Calculated properties

Task: estimate the r2SCAN result for NiSi9 in R-3m, no. 166.
Answer: unit cell volume (hexagonal axes) 1105 Å³, number of atoms in the cell 60 and volume per atom 18.41 Å³

Task: estimate the r2SCAN result for BaMnSb2 in I4/mmm, no. 139.
Answer: cell volume V (Z = 4) 495.8 Å³ and volume per atom 30.99 Å³

Q: What does r2SCAN give for Ag2HgSiS2Se2 in C2, no. 5?
A: The unit cell volume is 382.1 Å³ and the number of atoms in the cell is 16.

Q: What does PET-OMAD-S (machine-learned potential) give for ZrMoO4 in P21?
A: The unit cell volume (12 atoms) is 129.8 Å³.

Q: What does PBEsol give for anti-Ruddlesden–Popper Ca4As2O in I4/mmm?
A: The unit cell volume is 309.0 Å³, the number of formula units Z is 2 and the volume per atom is 22.07 Å³.

Q: What does r2SCAN give for TaMo7 in Im-3m?
A: The cell volume is 254.6 Å³, the number of atoms in the cell is 16 and the volume per atom is 15.91 Å³.

Task: estimate the rigid-ion Morse (force field) result for TiO2 in P3221.
Answer: unit-cell volume 172.7 Å³ and number of formula units Z 3

Task: estimate the r2SCAN+rVV10 result for Na2Hf(OH)6 in R-3, no. 148.
Answer: conventional cell volume (hexagonal axes, 45 atoms) 423.9 Å³

Task: estimate the r2SCAN result for NaSr2Nb3O10 in P4/mmm, no. 123.
Answer: volume of the conventional unit cell 231.9 Å³, number of formula units Z 1 and volume per atom 14.49 Å³

Q: What does PET-MAD-S 1.6 (machine-learned potential) give for SrPtPoO6 in P312, no. 149?
A: The unit-cell volume (9 atoms) is 134.9 Å³.

Task: estimate the PBEsol result for AgCuS in Pnma.
Answer: unit cell volume 204.0 Å³ and number of atoms in the cell 12

Q: What does r2SCAN give for Cu2NbO3 in P-1, no. 2?
A: The volume of the unit cell is 161.0 Å³ and the number of atoms in the cell is 12.

Q: What does LAK give for K4CdAs2 in R-3m, no. 166?
A: The conventional cell volume (hexagonal axes, 21 atoms) is 818.5 Å³ and the volume per atom is 38.97 Å³.

Q: What does PET-OMat-S (machine-learned potential) give for CsRb2CrF6 in Fm-3m, no. 225?
A: The volume of the unit cell is 850.3 Å³ and the number of atoms in the cell is 40.

Q: What does rVV10 give for Xe in Fm-3m, no. 225?
A: The volume of the conventional unit cell is 220.1 Å³, the number of atoms in the cell is 4 and the volume per atom is 55.02 Å³.

Task: estimate the HSE06 result for antifluorite Li2O.
Answer: unit cell volume 95.25 Å³, number of atoms in the cell 12 and volume per atom 7.938 Å³